DFT results

Mn2 Ni1 O6 (space group P-31m) by r2SCAN+U -> Ni 3d contribution to N(EF) in states per eV per Ni atom 0.12, Mn 3d contribution to N(EF) in states per eV per Mn atom 0.13, O 2p contribution to N(EF) in states per eV per O atom 0.32